Computed values

With Ziman's formula (on r2SCAN's electron-phonon coupling, with PBEsol's spin-orbit correction), we obtain for Ta3WOs [I4mm] (spin-orbit: if heavy) a d ln ρ_e-ph/dT at T = 300 K (r2SCAN, SOC-corrected where applicable) of 0.363 % per K.
Calculations on TiTa6W5 [Immm] with Ziman's formula (on r2SCAN's electron-phonon coupling, with PBEsol's spin-orbit correction) yield a d ln ρ_e-ph/dT at T = 300 K (r2SCAN, SOC-corrected where applicable) of 0.362 % per K.
With Ziman's formula (on r2SCAN's electron-phonon coupling, with PBEsol's spin-orbit correction), we obtain for BiTh3Te2 [P-3m1] (spin-orbit: if heavy) a d ln ρ_e-ph/dT at T = 300 K (r2SCAN, SOC-corrected where applicable) of 0.344 % per K.